Computed values

| Formula | Space group | Functional | Result |
|---|---|---|---|
| Bi2IrSe5 | P21/m | r²SCAN+rVV10 | volume of the unit cell 817.6 Å³; number of formula units Z 4; volume per atom 25.55 Å³ |
| Mo₃Zr₃As₂P | P6̄2m | PBE | conventional cell volume 151.2 Å³; number of atoms in the cell 9 |